We ran r2SCAN meta-GGA on BaIrO2 (Cmcm) and found that its volume of the unit cell is 276.5 Å³, its number of atoms in the cell is 16 and its volume per atom is 17.28 Å³.